Simulation summary

| crystal | space group | functional | result |
|---|---|---|---|
| tetragonal Ag₃Ba₂LiY₂ | I4mm | r²SCAN | volume of the unit cell (16 atoms) 463.4 Å³ |
| orthorhombic NiRhSr | Imma | vdW-DF3-opt1 | unit cell volume (Z = 4) 208.6 Å³; volume per atom 17.38 Å³ |
| monoclinic BaGaHSi | Cm | LDA | unit-cell volume (8 atoms) 155.1 Å³ |
| bcc Ta | - | r²SCAN+SOC | unit-cell volume (2 atoms) 36.05 Å³ |
| Cu2CdSiSSe3 | Cm | PBE0 | unit cell volume (16 atoms) 348.9 Å³; volume per atom 21.81 Å³ |
| monoclinic C₈H₂₀Cl₄Se₂Sn | P2₁/c | rVV10 | unit cell volume (70 atoms) 816.8 Å³ |
| monoclinic HfPtS₄ | P2/m | PBE+D3(BJ) | volume of the unit cell (Z = 1) 118.4 Å³; volume per atom 19.74 Å³ |
| NbCrN | P4/nmm | PBE | unit cell volume (Z = 2) 67.29 Å³ |